At the AM05 level, B2 CuZr (+4.5% uniaxial strain along [111]) shows a calculated band gap of 0.00 eV.

At the DFT-PBEsol level, tetragonal MgPbC4N4S4 in #82 (on the lattice of MgHgC4N4S4) shows a calculated band gap of 2.59 eV.

At the r2SCAN+rVV10 level, cubic BaPt4Bi12 in #204 shows a calculated band gap of 0.00 eV.

At the rVV10 level, Hf2ZrSnSe8 in P3m1 (+3.6% shear strain between [11-20] and [0001]) shows a calculated band gap of 0.23 eV.

According to GW (G0W0 from r2SCAN), thortveitite-type yttrium disilicate has a calculated band gap of 7.64 eV.

According to DFT-r2SCAN, monoclinic strontium bromate in #9 has a calculated band gap of 4.91 eV.

According to DFT-HSE06, Ag3(CO3)2 in P-1 has a calculated band gap of 1.02 eV.

At the DFT-r2SCAN level, orthorhombic Fe2Pd6Ge in #69 shows a calculated band gap of 0.00 eV.